Cr2SiO4 (Fddd)
functional: r²SCAN
cell volume V: 609.8 Å³
number of formula units Z: 8

Mg$_{3}$SrSiN$_{4}$ (I4$_{1}$/a)
functional: r²SCANh
cell volume V: 1786 Å³
number of formula units Z: 16

InAlN2 (P3m1)
functional: PET-OMAD-S (machine-learned potential)
unit cell volume: 51.67 Å³
number of formula units Z: 1

Ag$_{3}$CrSe$_{4}$ (P$\bar{4}$3m)
functional: MACE-MPA-0 (machine-learned potential)
unit-cell volume (8 atoms): 257.4 Å³

MgHg$_{4}$Se$_{4}$Te (Imm2)
functional: r²SCAN
volume of the unit cell: 605.1 Å³
number of formula units Z: 2
volume per atom: 30.26 Å³

Mo$_{5}$W$_{4}$Zr (P4/mmm)
functional: r²SCAN
unit cell volume (10 atoms): 162.8 Å³

Zn$_{3}$Ru (I4/mmm)
functional: r²SCAN
unit cell volume: 108.4 Å³
number of atoms in the cell: 8

Zn2SSe (R3m)
functional: Stillinger-Weber (force field)
cell volume V (hexagonal axes): 511.8 Å³
number of formula units Z: 6

BaSrHf2O6 (Fm-3m)
functional: GGA-PBE
conventional cell volume (40 atoms): 576.9 Å³

Rh$_{4}$YGe$_{2}$ (Pnma)
functional: r²SCAN
cell volume: 435.1 Å³
number of formula units Z: 4

rhombohedral FeBiO$_{3}$
functional: r²SCAN+U+rVV10
unit cell volume (hexagonal axes): 369.9 Å³
number of formula units Z: 6

Hf$_{3}$Se$_{4}$Te$_{2}$ (C2/m)
functional: r²SCAN+D3(BJ)
conventional cell volume: 494.0 Å³
number of atoms in the cell: 18
volume per atom: 27.44 Å³

TaRa$_{2}$TlO$_{6}$ (Fm$\bar{3}$m)
functional: r²SCAN
volume of the conventional unit cell (Z = 4): 617.6 Å³

MoW$_{3}$S$_{2}$Se$_{4}$Te$_{2}$ (P3m1)
functional: r²SCAN+D3(BJ)
unit-cell volume: 251.5 Å³
number of formula units Z: 1

IrCoW$_{6}$ (Pm$\bar{3}$)
functional: PET-OMat-S (machine-learned potential)
unit cell volume (8 atoms): 123.3 Å³

TaTiC (P$\bar{1}$)
functional: GGA-PBEsol
cell volume (6 atoms): 79.26 Å³

Ta$_{2}$CdO$_{6}$ (C2/m)
functional: HSE
cell volume V (18 atoms): 242.4 Å³
volume per atom: 13.47 Å³

Ag2MnI6 (Fm-3m)
functional: SevenNet-l3i5 (machine-learned potential)
cell volume V (Z = 4): 1184 Å³
volume per atom: 32.90 Å³

MoPtCaO$_{6}$ (P312)
functional: r²SCAN+rVV10
cell volume: 114.8 Å³
number of atoms in the cell: 9

Ni$_{2}$Co$_{2}$Si$_{7}$Ge (Fmm2)
functional: GFN1-xTB (tight binding)
conventional cell volume: 685.4 Å³
number of formula units Z: 4

ScPdTe$_{3}$ (C2/m)
functional: r²SCAN+rVV10
unit cell volume: 1565 Å³
number of atoms in the cell: 60
volume per atom: 26.08 Å³

monoclinic ZnAs$_{2}$
functional: GGA-PBEsol
unit cell volume: 550.6 Å³
number of formula units Z: 8
volume per atom: 22.94 Å³

Lu$_{2}$Si$_{2}$O$_{7}$ (P2$_{1}$/c)
functional: SevenNet-l3i5 (machine-learned potential)
cell volume: 276.7 Å³
number of formula units Z: 2

orthorhombic PbSrO$_{3}$ (Pnma)
functional: BLYP
unit-cell volume (Z = 4): 319.4 Å³